Computed values

Formula, Space group, Method, Remark, Magnetic moment per formula unit [μB]
Zn2MnBr6 (zinc manganese bromide), "Ibam, No. 72", r2SCAN+U+rVV10, -, 0.00
InTa3Se2 (indium tantalum selenide), "P4/mmm, No. 123", GGA-PBEsol, -, 0.00
La3TiO6, Cmc21, r2SCAN+U, the magnetic order is undecided, 1.0
Cr-Mn-Fe compound Cr2MnFe, "F-43m, No. 216", r²SCAN, -, 3.01
Cu8P2S5, "Pmn21, No. 31", r²SCAN, -, 0.00
Ac2MgGeO6, "Cmc21, No. 36", HSE, -, 0.00
BeGaSiP3, "C2, No. 5", r2SCAN+rVV10, -, 0.00
Li9Cr2N7 (lithium chromium nitride), "C2, No. 5", r²SCAN, -, 0.00
Sr2LaFe3O9, P-3m1, LDA+U, other calculations of this phase find no net moment, 13.00
CrRh2O6, P-31m, r²SCAN, -, 0.00
KGe2N3, "Cmc21, No. 36", r2SCANh, -, 0.00
Ti-Ir-Be compound TiIrBe2, "Fm-3m, No. 225", GGA-PBE, -, 0.00
Ni2Sb2Te5, "P3, No. 143", r²SCAN, -, 0.00
H8Ni3P2O12, P21/c, AK13, another spin order may be lower, 6.0
BaGdThAs3 (barium gadolinium thorium arsenide), "P3m1, No. 156", r2SCAN+rVV10, -, 0.00
Zn3As2S2, "C222, No. 21", r2SCAN+rVV10, -, 0.00